Calculated properties

Pd₁₄AgTe [Amm2, no. 38] by r2SCAN meta-GGA → total spin moment 2.39 μB per formula unit
LiFePuO6 [P42nm] by r2SCAN meta-GGA → total spin moment 0.00 μB per formula unit